First-principles data

compound; space group; functional; result
orthorhombic Sn2AuSb2; Aea2, No. 41; GGA-PBEsol; "unit cell volume 507.7 Å³; number of formula units Z 4"
tetragonal Sc2YLaO6; I-42m, No. 121; GGA-PBEsol; unit cell volume (20 atoms) 250.2 Å³
orthorhombic MoTaB4; Pmmm, No. 47; MACE-MPA-0 (machine-learned potential); "unit cell volume 54.02 Å³; number of formula units Z 1"
orthorhombic Te2Se; P2_12_12, No. 18; r²SCAN; unit cell volume (Z = 2) 221.6 Å³